DFT results

[mBEEF] ordered MnRu2Al1.5In1.5 (I4/mmm) (remark: doubtful: it includes the strain energy of another functional's geometry): formation energy = -0.3 eV per atom